Computed values

When CaMgPb (space group #62) is calculated with r²SCAN, the shear modulus is 31.4 GPa, the Young's modulus is 75.0 GPa, the Poisson ratio is 0.19, the density is 5.42 g/cm³, the hydrostatic bulk modulus is 40.6 GPa and the universal anisotropy index is 0.08.
We ran r2SCAN+rVV10 on PtTe (space group R-3m) and found that its shear modulus is 9.1 GPa, its Young's modulus is 25.7 GPa, its Poisson ratio is 0.42, its density is 11 g/cm³, its hydrostatic bulk modulus is 47.8 GPa and its universal anisotropy index is 23.
We ran r2SCAN+rVV10 on nitronium nitrate (N2O5) and found that its shear modulus is 11.2 GPa, its Young's modulus is 29.6 GPa, its Poisson ratio is 0.31, its density is 2.27 g/cm³, its hydrostatic bulk modulus is 25.3 GPa and its universal anisotropy index is 0.57. As measured, it has a density of 2 g/cm³ (hexagonal, 291 K).
We ran r²SCAN on LaMg10Zn2 (space group #69) and found that its shear modulus is 33.4 GPa, its Young's modulus is 80.3 GPa, its Poisson ratio is 0.20, its density is 2.95 g/cm³, its hydrostatic bulk modulus is 44.8 GPa and its universal anisotropy index is 0.19.